Simulation summary

[r2SCAN] TiMoB in Cmcm: resistivity times mean free path along worst axis = 24.3 ×10⁻¹⁶ Ω m²
[r2SCAN] V4SiAs2 in I4/mcm: elastic constant (C11) = 209 GPa, elastic constant (C12) = 70.7 GPa, elastic constant (C13) = 35.6 GPa, elastic constant (C33) = 294 GPa, elastic constant (C44) = 90.1 GPa, elastic constant (C66) = 99.3 GPa
[r2SCAN+rVV10] RbAgBrCl in Cmcm: energy above hull = 23 meV/atom, cohesive energy = 3.03 eV/atom, density = 4.51 g/cm³
[r2SCAN] CsAu2AsSe4 in I222: r2SCAN gap without the coupling = 0.99 eV
[r2SCAN+U] Ac2MnCrO6 in Cmmm: sizes of spin moments (with spin-orbit coupling, Mn) = 3.28 μB, sizes of spin moments (with spin-orbit coupling, Cr) = 2.41 μB
[r2SCAN] Zr2FePdBi2 in I-42d, at 300 K: lattice thermal conductivity (a) = 6.5 W/(m K), lattice thermal conductivity (b) = 6.5 W/(m K), lattice thermal conductivity (c) = 6.4 W/(m K)
[r2SCAN] Ru5Rh in Cm: elastic constant (C11) = 612 GPa, elastic constant (C12) = 188 GPa, elastic constant (C13) = 219 GPa, elastic constant (C22) = 590 GPa, elastic constant (C23) = 196 GPa, elastic constant (C33) = 566 GPa
[r2SCAN] Ba2RuRhGa6 in Immm: interband ε2 (0.5 eV) = 11, interband ε2 (0.75 eV) = 18, interband ε2 (1 eV) = 19, interband ε2 (1.25 eV) = 22, interband ε2 (1.5 eV) = 19, interband ε2 (2 eV) = 20
[r2SCAN+rVV10] amorphous Zr0.61Al0.39O0.83N0.65 (remark: a learned potential made the glass; this method failed its lab check; its conductivities tend to be low): Allen-Feldman thermal conductivity (600 K) = 1.19 W/(m K)
[r2SCAN+U] La2TiVO6 in P21/c: electron mass (along b) = 1.5 m_e, electron mass (at 4° from a) = 2.3 m_e, electron mass (at 4° from the normal to the ab plane) = 20 m_e
[r2SCAN] Li4InSbO6 in C2: field gradient Vzz (In) = 4.55 ×10²¹ V/m², field gradient's asymmetry (In) = 0.12, quadrupole coupling size (In) = 84.9 MHz, highest NQR line (In) = 14.1 MHz, field gradient Vzz (Sb) = -1.44 ×10²¹ V/m², field gradient's asymmetry (Sb) = 0.84
[r2SCAN+rVV10] amorphous Hf53Al19Nb17Zr11 oxide (remark: a learned potential made the glass): density = 7.20 g/cm³
[r2SCAN] La2Pt4Ga3Ge in P-4m2: permittivity at 633 nm (ε1) = -6.0, permittivity at 633 nm (ε2) = 12
[r2SCAN] HfTiMoAu in P4mm (remark: metallic, and in good metals electrons carry most of the heat): bulk over shear modulus = 3.49, longitudinal sound speed = 4.29 km/s, transverse sound speed = 1.95 km/s, mean sound speed = 2.20 km/s, Debye temperature = 252 K, minimum lattice thermal conductivity = 0.68 W/(m K)
[r2SCAN+U] V3OF5 in C2/m: mean Bader basin volume (V) = 9.6 Å³, mean Bader basin volume (O) = 14.2 Å³, mean Bader basin volume (F) = 12.8 Å³
[r2SCAN+rVV10] GaSnTaS5 in P1 (remark: the magnetic order is undecided): net moment = 0.01 μB/atom
[DD-r2SCANH] TiO2-II in Pbcn: calculated smallest direct gap = 4.391 eV; vs lab value: TiO2 (anatase, I41/amd): smallest direct gap 3.5 eV
[r2SCAN] HfTiCu3 in P4/nmm: states at the Fermi level per eV per atom of its element (Hf 5d) = 0.51, states at the Fermi level per eV per atom of its element (Ti 3d) = 0.47, states at the Fermi level per eV per atom of its element (Cu 3d) = 0.042
[PBEsol] Cd2Sn2ZnSe5 in R3m, P = 4.5 GPa: volume = 21.7 Å³/atom
[r2SCAN] PbZr3O7 in P21/m, P_O center (site 6 of 7), 1/28 substitution: calculated widest gap near the Fermi level = 1.834 eV, calculated gap between filled and empty levels = 1.102 eV
[r2SCAN] W4Cr in I4/m: interband ε2 (3 eV) = 22, interband ε2 (5 eV) = 21
[r2SCAN] Ni7AlSi2 in I4/mmm: states at the Fermi level per eV per atom of its element (Ni 3d) = 0.35, states at the Fermi level per eV per atom of its element (Al 3p) = 0.20, states at the Fermi level per eV per atom of its element (Si 3p) = 0.24
[r2SCAN+rVV10 shifted to the HSE06 gap] Ba2Cu2S3 in C2/m: refractive index at long wavelengths = 2.40, electronic permittivity = 5.76, refractive index at 589 nm = 2.73, birefringence at long wavelengths = 0.235, birefringence at 589 nm = 0.460, onset of direct absorption at 1 per μm = 2.09 eV
[r2SCAN+rVV10] MgGaAt5 in C2/m: energy above competing phases = 8 meV/atom
[r2SCAN] MnCoNiGe in F-43m: mean Bader basin volume (Mn) = 10.3 Å³, mean Bader basin volume (Co) = 11.7 Å³, mean Bader basin volume (Ni) = 12.1 Å³, mean Bader basin volume (Ge) = 14.2 Å³
[r2SCAN+U] KTi(SO4)2·H2O in P21/m: hole mass (along b) = 5.5 m_e
[r2SCAN] Cr3Ge in Fm-3m (remark: doubtful): energy of formation = 0.02 eV/atom
[r2SCAN] SrBiIn2O6 in R3: electrons per atom (filled shells, In 5p) = 0.7, band centre from the valence band top (filled shells, In 5p) = -3.59 eV, electrons per atom (filled shells, O 2p) = 5.0, band centre from the valence band top (filled shells, O 2p) = -2.57 eV
[PBEsol] ordered Si0.5Ge0.5O2 in P1, (100) in-plane biaxial strain of +1%: lowest optical phonon at the zone centre (negative if imaginary) = 59.96 cm⁻¹, mean electronic relative permittivity = 2.768, long-wavelength refractive index (mean over directions) = 1.664
[r2SCAN+rVV10] Tl3(SeH)4 in P-1: nearest neighbours (H–Se) = 1.47 Å, nearest neighbours (Tl–Se) = 2.90 Å
[r2SCAN+U] Li6MnBr8 in Fm-3m: mean electron mass = 8.90 m_e
[r2SCAN] La3Ti2N6 in I4/mmm: absorption of a small sphere in water (400 to 700 nm) = 7.1 μm²/μm³, absorption of a small sphere in water (700 to 1350 nm) = 2.9 μm²/μm³